First-principles data

## MgZr63 in Im-3m
PBEsol results
volume of the unit cell: 2828 Å³
number of atoms in the cell: 128

## LiPd2Sn in Fm-3m
r2SCAN results
volume of the unit cell: 250.4 Å³
number of atoms in the cell: 16
volume per atom: 15.65 Å³